{"formula": "ordered Hf0.5Zr0.5O2", "sg": "Pc", "case": "Ti(Hf)–Y(Zr) pair, long-range-ordered alloy", "xc": "PBE0", "remark": "the host may rearrange around Ti_Hf–Y_Zr(+1)", "binding energy (positive if they attract) (Ti_Hf(+1) + Y_Zr(0) → Ti_Hf–Y_Zr(+1)) [eV]": 0.36}
{"formula": "InGaSeTe", "sg": "P3m1", "xc": "HSE06+D3", "remark": "without LO-TO splitting", "top optical phonon [cm-1]": 258}